First-principles data

We ran DFT-r2SCAN on As1 Co3 Sb5 [P2/m] and found that its volume is 19 Å³/atom.